Simulation summary

Pu2Br3F [C2/m] / r2SCAN+U / net spin magnetisation including spin-orbit coupling 11.75 μB per formula unit